Sr3ZrTi2O9 (space group P-3m1) by GGA-PBEsol (remark: without LO-TO splitting) -> highest-frequency Γ mode without LO–TO splitting 845 cm⁻¹
Mn2PbCs3Cl9 (space group P-3m1, #164) by r²SCAN+U+rVV10 -> valence-band separation E_v1 − E_v2 within the VBM spin channel 0.56 eV
InPd2Ba (space group P6_3/mmc, #194) by r²SCAN -> modulus of elasticity in shear 20.0 GPa, Young's modulus E 53.3 GPa, Poisson's ratio 0.33, density 7.41 g cm⁻³, incompressibility K 49.4 GPa, universal anisotropy index A^U 1.0
aluminium phosphate (space group I-4, #82) by r²SCAN -> electron polaron coupling constant α 1.93, polaron binding energy E_pol (electron) 186 meV, polaron effective mass m*_p (electron) 0.82 m_e, Fröhlich electron-phonon coupling parameter for holes 5.92, effective LO phonon energy ħω_LO 94 meV
zinc oxide (space group P6_3mc, #186) by r²SCAN -> modulus of elasticity in shear 41 GPa, Young's modulus E 113 GPa; vs measured: ZnO (hexagonal, P63mc): Young's modulus 122 GPa (293 K, polycrystal average from single-crystal data); ZnO (zincite, P63mc): shear modulus 44.2 GPa (polycrystal, 298 K, 99% dense, ultrasonic interferometry)
Ni4Y2GeAs3 (space group P-4m2, #115) by r²SCAN -> volume-specific absorption cross-section σ_abs/V of a small sphere in H₂O (400–700 nm) 17 μm²/μm³, volume-specific absorption cross-section σ_abs/V of a small sphere in H₂O (700–1350 nm) 7.6 μm²/μm³
InSrGeH (space group P3m1, #156) by r²SCAN -> bulk modulus K 45 GPa
AuLaO2 (space group P2/c, #13) by GGA-PBEsol -> hole effective mass (harmonic mean over directions) 0.423 m_e, modulus of rigidity (Hill average) 32.17 GPa, modulus of elasticity (Hill average) 87.99 GPa, VRH Poisson's ratio 0.367, longitudinal sound velocity v_l (polycrystalline) 4.225 km/s
Pd3Bi2S2 (space group C2/m), (001) surface by r²SCAN+rVV10 -> electron work function 4.65 eV
TlGd2CuS4 (space group Cmcm), 155Gd Mössbauer spectrum by r²SCAN -> Gd isomer shift relative to the SmPd3 source 0.54 mm/s, electric quadrupole interaction parameter eQV_zz for gadolinium 0.88 mm/s, EFG V_zz (Gd) 1.99 ×10²¹ V/m², η_Q(Gd) 0.35
SrMgRh (space group Pnma) by r²SCAN -> first-neighbor distance r(Mg–Rh) 2.71 Å, first-neighbor distance r(Sr–Rh) 3.12 Å
Ag3Na4RbF12 (space group Im-3, #204) by HSE -> calculated band gap in one spin channel 4.05 eV
In3S4 (space group Cmmm, #65) by r²SCAN -> r.m.s. velocity on the Fermi surface 10.87 10⁵ m/s, intraband plasma frequency for a-axis polarisation 4.23 eV, ħω_p,b 3.84 eV, ω_p,c 4.29 eV
MgSrO2 (space group P3_121, #152) by r²SCAN -> calculated band-gap energy 3.87 eV
SnP2Se3S3 (space group R3, #146), holes by HSE06 with spin–orbit coupling -> thermopower at 300 K for a doping level of 1e+18 cm⁻³ 625 μV/K, thermopower at 300 K for a doping level of 1e+19 cm⁻³ 427 μV/K, thermopower at 300 K for a doping level of 1e+20 cm⁻³ 231 μV/K, thermopower at 300 K for a doping level of 1e+21 cm⁻³ 61 μV/K
IrSnCuS4(101) (space group Imma, #74), terminated by Sn over Cu, from the bulk band edges by HSE -> valence band maximum below the vacuum level 4.77 eV
ScPd9Te2 (space group P4/mmm) by r²SCAN -> mean ε2 over 800–2500 nm (interband only, no Drude term) 36
chromium oxybromide (space group Pmmn, #59) by r²SCAN+U+rVV10 -> mean Cr spin moment together with the spin it induces in its surroundings 3 μ_B
NbTe3 (space group Cmcm, #63) by r²SCAN+rVV10 -> Drude plasma energy ħΩ_p 3.75 eV, square root of the mean-square Fermi velocity 6.48 ×10⁵ m/s, bulk resistivity × electron mean free path 25.6 ×10⁻¹⁶ Ω m², plasma frequency along the direction where it is lowest 1.47 eV, maximum Drude plasma frequency 5.75 eV, resistivity scaling figure of merit ρλ for the best axis 12.9 ×10⁻¹⁶ Ω m²
indium oxychloride (space group Pmmn, #59), at 600 K by r²SCAN+rVV10 -> lattice thermal conductivity (κ_l) along [100] 5.1 W m-1 K-1, lattice thermal conductivity along [010] 4.5 W m-1 K-1, phonon thermal conductivity parallel to c 0.51 W m-1 K-1
fcc Au (110) contact to orthorhombic Rh2S3 (100), lattice match 2 by r²SCAN+rVV10 with HSE06 band edges (remark: this method failed a lab check: a barrier's change between two metals on one substrate) -> electron barrier height 0.526 eV, hole barrier height 0.618 eV
Ir6MgP4 (space group P-6m2, #187) by r²SCAN -> DOS at the Fermi level (SOC included) 0.41 per eV per atom, spin-orbit-corrected cohesive energy E_coh 5.31 eV per atom
NaErS2O8 (space group P2_1/m, #11) by r²SCAN -> C46 12.5 GPa
Al2Te5 (space group C2/m, #12), V_{Te} defect, site 4i at 0.41 0 0.12 by r²SCAN+rVV10 with HSE06 band edges (remark: further charges may be stable) -> (0/-1) thermodynamic transition level above the valence band edge 0.88 eV, (0/-1) thermodynamic transition level below the conduction band edge 0.54 eV, (-1/-2) thermodynamic transition level above the valence band edge 0.99 eV, (-1/-2) thermodynamic transition level below the conduction band edge 0.44 eV
delafossite ScAgO2(11-20), terminated by ScAgO2 over ScAgO2, from the bulk band edges by r²SCAN -> surface electron affinity χ 2.44 eV
TcRbO3 (space group P-1, #2) by r²SCAN -> rubidium 4p occupation number per atom 6.0, occupied Rb 4p band center relative to the valence band maximum -10.61 eV, technetium 4d occupation number per atom 4.7, occupied Tc 4d band center relative to the valence band maximum -5.08 eV, oxygen 2p occupation number per atom 4.8, occupied O 2p band center relative to the valence band maximum -4.30 eV
cadmium thiogermanate (space group Cc, #9) by r²SCAN -> hydrostatic pressure coefficient of the energy gap 26.0 meV/GPa, calculated volumetric deformation potential of the energy gap -1.04 eV, calculated volume deformation potential of the minimum direct band gap -1.04 eV, incompressibility K 40.2 GPa
Sn2PdSr (space group Cmcm, #63) by r²SCAN (remark: metallic, and in good metals electrons carry most of the heat) -> B/G 2.39, speed of longitudinal sound waves 3.76 km/s, shear sound velocity 1.95 km/s, average sound velocity 2.18 km/s, Debye temperature 218 K, minimal lattice thermal conductivity (k_min) 0.48 W m-1 K-1
Ta3MoCo2 (space group Fmm2) by HSE -> formation energy 0.02 eV per atom
MgLi2N2H2 (space group Pbcn, #60) by r²SCAN -> energy offset between the first and second valence bands 0.15 eV
ML GeS on a Td-MoTe2 electrode by r²SCAN+rVV10 with HSE06 band edges (remark: this method failed a lab check: a barrier's change between two contacts, against spectra) -> electron barrier height 1.64 eV, hole barrier height 0.76 eV
PdCo2Si2 (space group P4/mbm, #127) by HSE -> largest absolute integrated magnetization in any Co atomic sphere 0.89 μ_B